AgGaTeSe (space group #24) by HSE06+D3 -> total magnetic moment 0.00 μB per formula unit
BaMg5Bi4 (space group P-3m1) by r²SCAN -> magnetic moment 0.00 μB/formula unit
TiAg$_{3}$ (space group #139) by HSE06 (remark: another spin order may be lower) -> total spin moment 1.01 μB/formula unit
CaCu$_{4}$P$_{3}$ (space group #123) by r²SCAN -> total spin moment 0.00 μB/formula unit
La$_{6}$Rh$_{5}$ (space group #58) by r²SCAN -> total spin moment per formula unit 0.00 μB
ScCuF$_{6}$ (space group #166) by HSE06 (remark: another spin order may be lower) -> magnetic moment 2.0 μB per formula unit
RbMnH$_{3}$ (space group #194) by r2SCAN+rVV10 -> total magnetic moment 0.00 μB/formula unit
ZnFe2TcO6 (space group R32) by r²SCAN -> net moment 0.00 μB/formula unit
Fr$_{2}$VCl$_{5}$F (space group #107) by r2SCAN+U+rVV10 -> total spin moment per formula unit 0.00 μB
Si39C41 (space group P-42m) by r²SCAN -> magnetic moment per formula unit 0.00 μB
TiAg$_{5}$ (space group #123) by HSE06 (remark: another spin order may be lower) -> net moment per formula unit 1.48 μB
ScOBr (scandium oxybromide) (space group #129) by r²SCAN -> total spin moment 0.00 μB/formula unit